Simulation summary

Q: What does HSE06 with spin-orbit coupling give for Tl2HgSnTe4 (space group I-42m)?
A: The overall share of the valence edge's spins on one axis in HSE06 is 50 % and the valley splitting of the valence edge in HSE06 is 0.000 meV.

Q: What does HSE06 with spin-orbit coupling give for PbZn₂PI₃ (space group Pm)?
A: The overall share of the valence edge's spins on one axis in HSE06 is 94 % and the valley splitting of the valence edge in HSE06 is 0.000 meV.